First-principles data

Formula & Symmetry & Method & ΔH$_{mix}$ relative to Mg$_4$STe$_3$ (R3m) and Hg$_4$STe$_3$ (R3m) [meV per atom] \\
\hline
Mg$_2$Hg$_2$STe$_3$ & Pm & GGA-PBEsol & 10.77 \\